Ca₂ZnO₃ [Immm, #71] was studied in rigid-ion Morse (force field), where its unit cell volume (Z = 2) equals 146.2 Å³ and its volume per atom equals 12.18 Å³.

EuRu2Sb2 [I4/mmm] was studied in r²SCAN, where its unit cell volume (10 atoms) equals 220.4 Å³.

SrPbBr4 [P4/nmm] was studied in rev-vdW-DF2, where its unit cell volume (12 atoms) equals 381.1 Å³.

Within MACE-MPA-0 (machine-learned potential), layered perovskite K₂MnF₄ is found to have a unit cell volume of 245.4 Å³ and a number of atoms in the cell of 14.

Within rVV10, C₁₀H₅ClF₂P₂OS [P1̄, #2] is found to have a unit cell volume (Z = 2) of 583.9 Å³.

VSi [Pnma, #62] was studied in GGA-PBE, where its unit cell volume equals 106.5 Å³ and its number of atoms in the cell equals 8.

Within r²SCAN, Ca₅Sb₂Te₂ [C2/m, #12] is found to have a unit cell volume of 663.3 Å³ and a number of atoms in the cell of 18.

Within PBE+D3(BJ), NbPt₃S₆Se₂ [P2/m, #10] is found to have a unit cell volume of 224.6 Å³ and a number of atoms in the cell of 12.

Within r2SCAN+SOC, ZrTaSi₂ [P2₁/m, #11] is found to have a unit cell volume of 130.1 Å³, a number of atoms in the cell of 8 and a volume per atom of 16.26 Å³.

NaLaSe2 [I41/amd] was studied in r²SCAN, where its unit cell volume (Z = 4) equals 456.3 Å³.

Within r²SCAN, Ca3Pt8In [R3m] is found to have a unit cell volume (hexagonal axes) of 664.2 Å³ and a number of formula units Z of 3.

Within r2SCAN+rVV10, CuFeSiO₄ [I4̄, #82] is found to have a unit cell volume of 168.6 Å³ and a number of formula units Z of 2.

Within SevenNet-0 (machine-learned potential), HfTi₃N₄ [P4/mmm, #123] is found to have a unit cell volume of 81.78 Å³, a number of formula units Z of 1 and a volume per atom of 10.22 Å³.

Within r²SCAN, TiIrO₄ [Cmmm, #65] is found to have a unit cell volume (12 atoms) of 127.2 Å³.

Within PW91, V₃Ga [Cmmm, #65] is found to have a unit cell volume (8 atoms) of 111.7 Å³.

CdZn₂SSe₂ [Cm, #8] was studied in HSE, where its unit cell volume equals 286.7 Å³ and its number of atoms in the cell equals 12.

Within r²SCAN, RbNaCdTe₂ [I4̄m2, #119] is found to have a unit cell volume (Z = 2) of 351.2 Å³.

ScAlN₂ [P4/mmm, #123] was studied in optB86b-vdW, where its unit cell volume equals 40.25 Å³ and its number of atoms in the cell equals 4.

Within GGA-PBEsol, Ag₂Sb₂Te₃Se [I4/mmm, #139] is found to have a unit cell volume of 415.0 Å³, a number of atoms in the cell of 16 and a volume per atom of 25.93 Å³.

Within vdW-DF-cx, BiRe₄S₈Br₂ [P1̄, #2] is found to have a unit cell volume (Z = 2) of 656.1 Å³.

TiIrRuCu [Pmmm] was studied in r2SCAN+D3(BJ), where its unit cell volume (4 atoms) equals 53.36 Å³.

Within rVV10, C₅H₅NO [P4₁2₁2, #92] is found to have a unit cell volume of 434.1 Å³, a number of atoms in the cell of 48 and a volume per atom of 9.043 Å³.

Within r²SCAN, Zn₆SeTe₅ [Pmm2, #25] is found to have a unit cell volume (Z = 1) of 330.5 Å³ and a volume per atom of 27.54 Å³.

InAl₂P₂As [I4̄m2, #119] was studied in GGA-PBEsol, where its unit cell volume equals 273.2 Å³ and its number of formula units Z equals 2.